Simulation summary

## β-SO3
r²SCAN results
net moment per formula unit: 0.00 μB

## HoCo2Si2 (space group I4/mmm)
r²SCAN results
remark: other calculations of this phase find no net moment
total magnetic moment: 4.07 μB per formula unit